Simulation summary

r2SCAN+U predicts that CoMnFe2O6 (No. 146) has a net magnetization of 0.40 μB per atom.
r2SCAN predicts that LuCu3Mn4O12 (No. 204) has a net magnetization of 0.50 μB per atom.
PBE gives aluminum antimonate (AlSbO4) (No. 65) a net magnetization of 0.00 μB per atom.
PBEsol gives UFe2SiC (Cmcm) a net magnetization of 0.15 μB per atom.
PBE predicts that Ba13Pd2Bi2 (No. 71) has a net magnetization of 0.00 μB per atom.
r2SCAN predicts that Os2TiSi (No. 225) has a net magnetization of 0.00 μB per atom.
r2SCAN predicts that Ir2HfAl (I4/mmm) has a net magnetization of 0.00 μB per atom.
r2SCAN+rVV10 gives Y3CuO6 (No. 65) a net magnetization of 0.00 μB per atom.
r2SCAN gives Rb2B2S3O13 (C2) a net magnetization of 0.00 μB per atom.
r2SCAN+U predicts that CdNiF4 (No. 13) has a net magnetization of 0.00 μB per atom.
PBEsol gives Ca4BiAsI2 (No. 166) a net magnetization of 0.00 μB per atom.
r2SCAN+U gives Al2VO4(PO4) (No. 154) a net magnetization of 0.00 μB per atom.
r2SCAN+rVV10 predicts that Li2AuBi (No. 216) has a net magnetization of 0.00 μB per atom.
r2SCAN gives YFe4Rh2 (No. 136) a net magnetization of 1.79 μB per atom.
r2SCAN+D4 gives Se2Br2 (P21/c) a net magnetization of 0.00 μB per atom.
PBE gives CaRh2B2 (No. 70) a net magnetization of 0.00 μB per atom.
r2SCAN gives CaFe4Sb12 (No. 204) a net magnetization of 0.00 μB per atom.
r2SCAN gives ZrTiTc2 (No. 225) a net magnetization of 0.00 μB per atom.
LDA predicts that an isolated sheet of copper metasilicate (CuSiO3) (No. 51) (1 layer) (remark: not the ground state) has a net magnetization of 0.20 μB per atom.
r2SCAN+rVV10 gives SrBi3 (No. 221) a net magnetization of 0.00 μB per atom.
PBE gives Hf6CoGa2 (No. 189) a net magnetization of 0.00 μB per atom.
r2SCAN predicts that KSbSe2 (No. 166) has a net magnetization of 0.00 μB per atom.
r2SCAN predicts that Pt2ZnGa3 (No. 115) has a net magnetization of 0.00 μB per atom.
HSE06+D3 gives yttrium bromide (YBr3) (No. 148) a net magnetization of 0.00 μB per atom.